DFT results

crystal; symmetry; method; remark; result
PdS; P42/mmc; r2SCAN+rVV10; -; magnetic moment 0.00 μB per formula unit
MnP₂Ti; P3̄m1, no. 164; r2SCAN; another spin order may be lower; total magnetic moment per formula unit 3.37 μB
Al₄CoCu₂Rh; P4/mmm, no. 123; PBE; another spin order may be lower; net magnetic moment 0.54 μB/formula unit
WP4O12; C2/m; r2SCAN+U; -; total spin moment per formula unit 0.00 μB
NaSn₄; I4/m, no. 87; r2SCAN; -; total magnetic moment per formula unit 0.00 μB
CoNd₂O₄; Fmmm, no. 69; r2SCAN; not the ground state; net magnetic moment 0.00 μB per formula unit
CoCu₂O₂Pb₂S₂; I4/mmm, no. 139; PBEsol; another spin order may be lower; total magnetic moment 1.79 μB/formula unit
MnPd₃Pt₄; I4/mmm, no. 139; LDA; -; magnetic moment per formula unit 4.41 μB
CoGaRuTa; F4̄3m, no. 216; SOGGA; other calculations of this phase find no net moment; magnetic moment 0.98 μB per formula unit
LaRu2Si; Cmcm; vdW-DF-cx; -; net magnetic moment 0.00 μB/formula unit
Fe₂HfO₄; Fd3̄m, no. 227; LDA; another spin order may be lower; total magnetic moment 8.00 μB per formula unit
LiNa₂PS₄; P4̄2m, no. 111; HSE06; -; magnetic moment 0.00 μB/formula unit
CdFe2S4; I-42m; r2SCAN; -; total magnetic moment 0.00 μB per formula unit
rhombohedral F₃Ni; R3̄c, no. 167; TPSS; -; magnetic moment 1.0 μB/formula unit
CuFeSe₂; P4̄2m, no. 111; revTPSS; in its own antiferromagnetic order; total spin moment per formula unit 0.00 μB
C₂Mg; C2/c, no. 15; r2SCAN; -; total spin moment 0.00 μB/formula unit